Computed values

scandium zirconium tantalum oxide ScZrTaO₆ in No. 102, -2.4% equibiaxial strain in (001) by DFT-HSE06 -> average volume per atom 11.7 Å³ per atom